DFT results

| Formula | Space group | Method | Remark | Result |
|---|---|---|---|---|
| Sn3C2Ge | P3m1 | rev-vdW-DF2 | - | unit cell volume 240.3 Å³; number of atoms in the cell 12 |
| cubic GeIn | Fd-3m | TM | - | unit cell volume 341.3 Å³; number of atoms in the cell 16; volume per atom 21.33 Å³ |
| ice VIII (H2O) | - | r²SCAN | - | unit cell volume 151.7 Å³; number of atoms in the cell 24; volume per atom 6.320 Å³ |
| trigonal Al2As3In | P3m1 | LAK | - | unit cell volume (6 atoms) 153.4 Å³; volume per atom 25.56 Å³ |
| monoclinic Nb5Pt3Si8 | Pm | rev-vdW-DF2 | - | unit cell volume 246.2 Å³; number of formula units Z 1 |
| WTiCV | R3m | PET-MAD-S 1.6 (machine-learned potential) | - | unit cell volume (hexagonal axes, 12 atoms) 156.3 Å³; volume per atom 13.03 Å³ |
| triclinic Br3Ca2Cl3Li2 | P1 | rev-vdW-DF2 | - | unit cell volume (10 atoms) 257.0 Å³ |
| Ba4Ga2O7 | P21/c | r²SCAN | - | unit cell volume (78 atoms) 1364 Å³; volume per atom 17.49 Å³ |
| trigonal Cu2GaInO4 | P-3m1 | LDA | - | unit cell volume 96.55 Å³; number of formula units Z 1 |
| cubic CuO6Sr2W | Fm-3m | PET-OMat-S (machine-learned potential) | - | unit cell volume (Z = 4) 513.2 Å³ |
| monoclinic BiFeO6Sr2 | C2/m | r²SCAN | - | unit cell volume 264.4 Å³; number of atoms in the cell 20 |
| C14 CaMg2 | - | AM05 | - | unit cell volume (12 atoms) 333.4 Å³; volume per atom 27.78 Å³ |
| tetragonal Cl4Zr | I-42m | HSE06+D3 | - | unit cell volume (10 atoms) 350.4 Å³ |
| tetragonal CsNaTe | P4/nmm | PBE | - | unit cell volume 275.3 Å³; number of formula units Z 2 |
| orthorhombic AtI3 | Cmc2_1 | rVV10 | - | unit cell volume (16 atoms) 710.6 Å³; volume per atom 44.41 Å³ |
| orthorhombic BrI | Cmcm | r2SCAN+D3(BJ) | doubtful: it relaxed to a cell whose proportions differ from the given one's by over 8% | unit cell volume (8 atoms) 298.9 Å³ |